DFT results

- In2Al2P3As [P-4m2], uniaxial strain ε = +3% along [110]: PET-MAD-S 1.6 (machine-learned potential) lowest zone-centre optic mode frequency (negative when imaginary) 54.22 cm-1